Compound, Symmetry, Theory, Total (electronic + ionic) dielectric constant
Rb₂Ti₄O₉, C2/m, DFT-r2SCAN, 18.6